At the r2SCAN level, lanthanum orthotellurate (P321) shows a mean Bader charge (La) of 2.23 e, a mean Bader charge (Te) of 3.42 e and a mean Bader charge (O) of -1.32 e.
At the r2SCAN+rVV10 level, Cs2PbNb6Br18 (R-3) shows a mean Bader charge (Cs) of 0.85 e, a mean Bader charge (Pb) of 1.22 e, a mean Bader charge (Nb) of 1.23 e and a mean Bader charge (Br) of -0.57 e.
According to r2SCAN, Sc4GeTe3 (I4/mmm) has a mean Bader charge (Sc) of 1.55 e, a mean Bader charge (Ge) of -1.95 e and a mean Bader charge (Te) of -1.42 e.
According to r2SCAN, Ba8MgZn2 (C2/m) has a mean Bader charge (Ba) of 0.71 e, a mean Bader charge (Mg) of -1.77 e and a mean Bader charge (Zn) of -1.94 e.
According to r2SCAN+rVV10, Ba3LuYS6 (R-3c) has a mean Bader charge (Ba) of 1.49 e, a mean Bader charge (Lu) of 1.92 e, a mean Bader charge (Y) of 2.00 e and a mean Bader charge (S) of -1.40 e.
At the r2SCAN+rVV10 level, Cs2Cu2CdBr6 (C2/m) shows a mean Bader charge (Cs) of 0.86 e, a mean Bader charge (Cu) of 0.49 e, a mean Bader charge (Cd) of 1.07 e and a mean Bader charge (Br) of -0.63 e.
According to r2SCAN+rVV10, K6IBr5 (C2/m) has a mean Bader charge (K) of 0.84 e, a mean Bader charge (I) of -0.81 e and a mean Bader charge (Br) of -0.84 e.
At the r2SCAN level, Ba2Ag3Sn (Fmmm) shows a mean Bader charge (Ba) of 1.30 e, a mean Bader charge (Ag) of -0.59 e and a mean Bader charge (Sn) of -0.82 e.
At the r2SCAN level, Sr3La3Au4 (Amm2) shows a mean Bader charge (Sr) of 1.04 e, a mean Bader charge (La) of 1.30 e and a mean Bader charge (Au) of -1.76 e.
According to r2SCAN, CaAgZn2F8 (I-4m2) has a mean Bader charge (Ag) of 1.34 e, a mean Bader charge (Ca) of 1.70 e, a mean Bader charge (Zn) of 1.48 e and a mean Bader charge (F) of -0.75 e.
At the r2SCAN+rVV10 level, Fr2PaAt6 (Fm-3m) shows a mean Bader charge (Fr) of 0.83 e, a mean Bader charge (Pa) of 1.96 e and a mean Bader charge (At) of -0.60 e.
According to r2SCAN, CaIrZnGa (Cmc21) has a mean Bader charge (Ca) of 1.39 e, a mean Bader charge (Ir) of -1.54 e, a mean Bader charge (Zn) of 0.05 e and a mean Bader charge (Ga) of 0.10 e.
At the r2SCAN level, Na2Mo2O5(SeO3)2 (C2/c) shows a mean Bader charge (Na) of 0.91 e, a mean Bader charge (Mo) of 2.81 e, a mean Bader charge (Se) of 2.11 e and a mean Bader charge (O) of -1.06 e.
At the r2SCAN level, MnPd5Au2 (Pbam) shows a mean Bader charge (Mn) of 1.04 e, a mean Bader charge (Pd) of -0.09 e and a mean Bader charge (Au) of -0.31 e.
At the r2SCAN level, Mg4InSn3 (Pmmm) shows a mean Bader charge (Mg) of 1.46 e, a mean Bader charge (In) of -1.24 e and a mean Bader charge (Sn) of -1.54 e.
At the r2SCAN level, HfZrNi (Ima2) shows a mean Bader charge (Hf) of 0.65 e, a mean Bader charge (Zr) of 0.87 e and a mean Bader charge (Ni) of -1.51 e.